compound	space group	functional	remark	result
triclinic HfTi3CN2	P1	GFN1-xTB (tight binding)	-	unit cell volume 155.4 Å³; number of atoms in the cell 14
trigonal Li3NdSb2	P-3m1	r²SCAN	-	unit cell volume (Z = 1) 134.4 Å³; volume per atom 22.40 Å³
SnSiO4	I-4	PBEsol	-	unit cell volume (12 atoms) 213.9 Å³
rhombohedral InAlPSb	R3m	PBEsol	-	unit cell volume (hexagonal axes, 12 atoms) 324.4 Å³
triclinic PdRuMoO6	P-1	r²SCAN	-	unit cell volume (Z = 8) 851.8 Å³
rhombohedral CdAs2PbO6	R3	HSE06	-	unit cell volume (hexagonal axes) 510.8 Å³; number of atoms in the cell 30
tetragonal TiW2Pt2Al3	P4mm	MACE-MPA-0 (machine-learned potential)	-	unit cell volume 121.0 Å³; number of formula units Z 1
beta-AgLi	Pm-3m	optB86b-vdW	-	unit cell volume 30.91 Å³; number of atoms in the cell 2
hexagonal SiGeO4	P6_3	rigid-ion Morse (force field)	doubtful	unit cell volume 226.3 Å³; number of formula units Z 2
monoclinic Y3AlSb4	P2/m	r2SCAN+rVV10	-	unit cell volume (16 atoms) 466.7 Å³
rhombohedral MgMnF6	R-3	r2SCAN+rVV10	-	unit cell volume (hexagonal axes, Z = 3) 270.0 Å³
rhombohedral TlCaF3	R3m	r²SCAN	-	unit cell volume (hexagonal axes, 15 atoms) 266.1 Å³
alpha-titanium	P6_3/mmc	LDA	-	unit cell volume (2 atoms) 32.22 Å³; volume per atom 16.11 Å³
Cs2RuBr6	Fm-3m	r2SCAN+rVV10	-	unit cell volume (36 atoms) 1181 Å³
monoclinic GaAl3N4	Pm	r²SCAN	-	unit cell volume 85.18 Å³; number of atoms in the cell 8
orthorhombic CaFe2Te4	Imma	PBE	-	unit cell volume (Z = 4) 792.6 Å³
tetragonal TaNb7	I4/mmm	GFN1-xTB (tight binding)	-	unit cell volume 300.5 Å³; number of formula units Z 2; volume per atom 18.78 Å³
monoclinic Sr2Zn4AlInSi2	C2	HSE06	-	unit cell volume (20 atoms) 415.5 Å³; volume per atom 20.77 Å³
trigonal LaYTi2O6	P-3m1	MACE-MPA-0 (machine-learned potential)	-	unit cell volume (Z = 1) 135.5 Å³
orthorhombic Al2NCl	Pmn2_1	rev-vdW-DF2	-	unit cell volume (Z = 2) 135.6 Å³; volume per atom 16.95 Å³
cubic CsTlF3	Fm-3m	r²SCAN	-	unit cell volume 878.0 Å³; number of formula units Z 8
cubic In3Li	Pm-3m	TM	-	unit cell volume 87.42 Å³; number of formula units Z 1; volume per atom 21.85 Å³
tetragonal VIr4Co3	I4/mmm	PET-OMat-S (machine-learned potential)	-	unit cell volume 205.7 Å³; number of atoms in the cell 16; volume per atom 12.86 Å³
hexagonal CSi3	P-6m2	r²SCAN	-	unit cell volume (8 atoms) 118.6 Å³
orthorhombic Hf2PbSiO8	Cmm2	r²SCAN	-	unit cell volume (24 atoms) 278.0 Å³
monoclinic Pb2LaTaO6	C2/m	PBEsol	-	unit cell volume (Z = 2) 305.2 Å³; volume per atom 15.26 Å³
cubic PmMg15Sn8	F-43m	r²SCAN	-	unit cell volume (Z = 4) 2545 Å³
wurtzite copper(I) iodide	-	PBEsol	-	unit cell volume 104.3 Å³; number of atoms in the cell 4; volume per atom 26.07 Å³
Pt2Mo-type VNi2	Immm	r²SCAN	-	unit cell volume (Z = 2) 66.60 Å³
trigonal YAl2B5N8	P3m1	HSE06+D3(BJ)	-	unit cell volume 167.1 Å³; number of formula units Z 1
hexagonal Ti3Hf2CrN6	P-6	PBEsol	-	unit cell volume (12 atoms) 129.1 Å³
orthorhombic TaWNiAl5	Pmm2	r²SCAN	-	unit cell volume (Z = 1) 117.4 Å³